Computed values

According to PBE, PtS (P42/mmc) has a unit cell volume of 76.06 Å³, a number of formula units Z of 2 and a volume per atom of 19.02 Å³.
At the r2SCAN level, trigonal Co2Mo4Ta3 (P-3m1, trigonal) shows a unit cell volume of 139.5 Å³ and a number of formula units Z of 1.
According to rVV10, Sc2ZnGa (Fm-3m) has a unit cell volume (16 atoms) of 301.7 Å³.
According to r2SCAN, AlB2P2As (I-4m2) has a unit cell volume of 181.5 Å³, a number of formula units Z of 2 and a volume per atom of 15.12 Å³.
According to MACE-MPA-0+D3(BJ) (machine-learned potential), monoclinic CaCdS3Sr (C2/c, monoclinic) has a unit cell volume of 553.5 Å³ and a number of atoms in the cell of 24.
At the r2SCAN level, cubic CNi3Zn (Pm-3m, cubic) shows a unit cell volume of 52.00 Å³, a number of formula units Z of 1 and a volume per atom of 10.40 Å³.
At the SCAN+rVV10 level, monoclinic Bi2In2S3Te3 (Pm, monoclinic) shows a unit cell volume of 287.3 Å³, a number of formula units Z of 1 and a volume per atom of 28.73 Å³.
At the SevenNet-0+D3(BJ) (machine-learned potential) level, GaS (P-6m2) shows a unit cell volume of 171.0 Å³ and a number of atoms in the cell of 8.
According to r2SCAN, Fe2Si (P-3m1) has a unit cell volume (6 atoms) of 63.36 Å³.
According to r2SCAN, cubic LiMg31O32 (Pm-3m, cubic) has a unit cell volume of 593.9 Å³ and a number of atoms in the cell of 64.
According to r²SCAN+rVV10, trigonal La3P2Te (P-3m1, trigonal) has a unit cell volume of 177.1 Å³ and a number of formula units Z of 1.
According to PBE+U, tetragonal EuNi5Ru4Si4 (I4/mcm, tetragonal) has a unit cell volume of 775.0 Å³ and a number of atoms in the cell of 56.
At the PBEsol level, cubic CPdSi (F-43m, cubic) shows a unit cell volume (12 atoms) of 156.7 Å³ and a volume per atom of 13.06 Å³.
According to HSEsol, tetragonal Ag2AsCs (I4_1/amd, tetragonal) has a unit cell volume (16 atoms) of 548.0 Å³ and a volume per atom of 34.25 Å³.
At the HSE06 level, SrCaCu2Ga2 (P-3m1) shows a unit cell volume of 136.0 Å³ and a number of formula units Z of 1.
According to r2SCAN, tetragonal Ge3Nb4Sc (I4/mcm, tetragonal) has a unit cell volume (Z = 4) of 541.8 Å³ and a volume per atom of 16.93 Å³.